Computed values

ordered AlP0.8As0.2 in Imm2, orthorhombic
functional: PBE
unit-cell volume: 427.5 Å³
number of atoms in the cell: 20

Sb4Si3S12 in P-43m, cubic
functional: r2SCAN
cell volume V (19 atoms): 879.1 Å³

NaCrSe2 in R-3m, rhombohedral
functional: MACE-MPA-0 (machine-learned potential)
unit-cell volume (hexagonal axes): 255.2 Å³
number of formula units Z: 3

NpPd2Si2 in I4/mmm, tetragonal
functional: PBEsol
remark: not the ground state
cell volume V: 165.1 Å³
number of formula units Z: 2
volume per atom: 16.51 Å³

Li2Ag in P-3m1, trigonal
functional: r2SCAN
unit cell volume: 48.57 Å³
number of formula units Z: 1

UIr6Ge6 in P6/mmm
functional: SevenNet-l3i5 (machine-learned potential)
remark: not the ground state
unit-cell volume (13 atoms): 214.4 Å³

Nb5S2 in I4/mmm, tetragonal
functional: r2SCAN+rVV10
unit-cell volume: 240.0 Å³
number of atoms in the cell: 14

CsK(ClO4)2 in P21/m, monoclinic
functional: r2SCAN
unit cell volume: 419.8 Å³
number of atoms in the cell: 24